WC gives Ga2Zn3 [No. 166] a calculated band gap of 0.00 eV.
r2SCAN predicts that ZrNbSi [P4/nmm] has a density of 6.46 g/cm³, an energy above competing phases of 13 meV/atom, a cohesive energy of 6.39 eV/atom and a states at Fermi level of 0.41 per eV per atom.
r2SCAN+rVV10 gives ordered K0.5Na0.5Bi [No. 123] a ratio of the second-greatest to the greatest of the three principal plasma energies of 1.
SCAN predicts that T2-Al2MgC2 ((11-20)-plane biaxial strain: +1.6%, cell clamped out of plane) has a mean electron effective mass of 0.36 m_e.
linear response in r2SCAN gives Nb4KO6 [No. 123] an electron-phonon coupling λ in r2SCAN of 0.60.
PBEsol gives TiVC2 [P-4m2] (remark: without LO-TO splitting) a highest zone-center phonon frequency of 706 cm-1.
PET-OMAD-S (machine-learned potential) gives L12 SnPt3 (at p = 6 GPa) a longitudinal speed of sound in a polycrystal of 4.156 km/s, a transverse speed of sound in a polycrystal of 1.937 km/s and an elastic Debye temperature of 259.9 K.
r2SCAN gives SrNi [Cmcm] a density of 4.71 g/cm³, a cohesive energy of 3.18 eV/atom and a states at Fermi level of 0.55 per eV per atom.
optB88-vdW predicts that L12 Pt3Mn [No. 221] has a bulk modulus of 215 GPa.
HSE06+D3 gives Na9H4F5 [No. 71] a calculated least direct gap of 6.05 eV and an energy above competing phases of 5 meV/atom.
In experiments on SiC (alpha, wurtzite, P63mc), the electron mass is 0.6 m_e (300 K). LDA gives 24R-SiC [R3m] a mean electron effective mass of 0.45 m_e.
PBEsol predicts that TiTaCu2 [P4/mmm] has a volume of 14.2 Å³/atom.